Simulation summary

Q: What does PBEsol give for Sr2Lu2Cu2Se3S3 (space group Cm) (+1.5% uniaxial strain along [010])?
A: The lowest zone-center optical phonon frequency (negative if imaginary) is 49.37 cm⁻¹.